Simulation summary

Q: What does DFT (r2SCAN) give for InCa₃N₃ in P6₃/m?
A: The bulk modulus is 80 GPa.

Task: estimate the DFT-PBEsol result for ScSb2O4Cl in P4/mmm.
Answer: bulk modulus 93 GPa